Simulation summary

[r²SCAN] Sc2SeS (space group R-3m, No. 166): EFG Vzz (S) = -0.77 ×10²¹ V/m², EFG asymmetry parameter η at the S site = 0.00, unsigned quadrupole coupling constant (QCC) of S = 1.30 MHz, highest nuclear quadrupole resonance frequency of sulfur = 0.650 MHz
[r²SCAN] Bi6SeO12 (space group R-3, No. 148): EFG Vzz (Bi) = -27.6 ×10²¹ V/m², EFG asymmetry parameter η at the Bi site = 0.87, unsigned quadrupole coupling constant (QCC) of Bi = 282 MHz, highest nuclear quadrupole resonance frequency of bismuth = 44.0 MHz, EFG Vzz (Se) = -0.025 ×10²¹ V/m², EFG asymmetry parameter η at the Se site = 0.00
[r²SCAN] NaAg2Cd4 (space group I4/mmm, No. 139): EFG Vzz (Na) = -0.05 ×10²¹ V/m², EFG asymmetry parameter η at the Na site = 0.00, unsigned quadrupole coupling constant (QCC) of Na = 0.127 MHz, highest nuclear quadrupole resonance frequency of sodium = 0.064 MHz, EFG Vzz (Ag) = -4.10 ×10²¹ V/m², EFG asymmetry parameter η at the Ag site = 0.00
[r²SCAN] DyCoGe (space group Pnma): EFG Vzz (Co) = -5.19 ×10²¹ V/m², EFG asymmetry parameter η at the Co site = 0.62, unsigned quadrupole coupling constant (QCC) of Co = 52.8 MHz, highest nuclear quadrupole resonance frequency of cobalt = 10.8 MHz, EFG Vzz (Ge) = -4.21 ×10²¹ V/m², EFG asymmetry parameter η at the Ge site = 0.58
[r2SCAN+U] Tl2AgCeCl6 (space group P21/c, No. 14): EFG Vzz (Tl) = -3.50 ×10²¹ V/m², EFG asymmetry parameter η at the Tl site = 0.24, EFG Vzz (Ag) = 1.29 ×10²¹ V/m², EFG asymmetry parameter η at the Ag site = 0.98
[r2SCAN+U] CuSnF6 (space group C2/c, No. 15): EFG Vzz (Cu) = 30.7 ×10²¹ V/m², EFG asymmetry parameter η at the Cu site = 0.12, unsigned quadrupole coupling constant (QCC) of Cu = 163 MHz, highest nuclear quadrupole resonance frequency of copper = 81.7 MHz, EFG Vzz (Sn) = 7.41 ×10²¹ V/m², EFG asymmetry parameter η at the Sn site = 0.36
[r2SCAN+U] AgMnInCl6 (space group P42nm, No. 102): EFG Vzz (Ag) = 0.73 ×10²¹ V/m², EFG asymmetry parameter η at the Ag site = 0.52, EFG Vzz (Mn) = 1.28 ×10²¹ V/m², EFG asymmetry parameter η at the Mn site = 0.44, unsigned quadrupole coupling constant (QCC) of Mn = 10.2 MHz, highest nuclear quadrupole resonance frequency of manganese = 2.97 MHz
[r²SCAN] BaZn2 (space group C2/m, No. 12): EFG Vzz (Ba) = -6.36 ×10²¹ V/m², EFG asymmetry parameter η at the Ba site = 0.44, unsigned quadrupole coupling constant (QCC) of Ba = 36.3 MHz, highest nuclear quadrupole resonance frequency of barium = 18.7 MHz
[r²SCAN] Pd8Pt2Sn (space group C2/m, No. 12): EFG Vzz (Sn) = -1.68 ×10²¹ V/m², EFG asymmetry parameter η at the Sn site = 0.46
[r2SCAN+rVV10] CsTbZnSe3 (space group Cmcm, No. 63): EFG Vzz (Cs) = 5.43 ×10²¹ V/m², EFG asymmetry parameter η at the Cs site = 0.47, unsigned quadrupole coupling constant (QCC) of Cs = 0.451 MHz, highest nuclear quadrupole resonance frequency of cesium = 0.094 MHz, EFG Vzz (Zn) = -3.84 ×10²¹ V/m², EFG asymmetry parameter η at the Zn site = 0.20
[r²SCAN] orthorhombic TaNi3: EFG Vzz (Ta) = 8.78 ×10²¹ V/m², EFG asymmetry parameter η at the Ta site = 0.12, unsigned quadrupole coupling constant (QCC) of Ta = 673 MHz, highest nuclear quadrupole resonance frequency of tantalum = 144 MHz
[r²SCAN] YZnGa (space group Immm, No. 71): EFG Vzz (Y) = -2.09 ×10²¹ V/m², EFG asymmetry parameter η at the Y site = 0.14, EFG Vzz (Zn) = 7.08 ×10²¹ V/m², EFG asymmetry parameter η at the Zn site = 0.17, unsigned quadrupole coupling constant (QCC) of Zn = 20.9 MHz, highest nuclear quadrupole resonance frequency of zinc = 6.23 MHz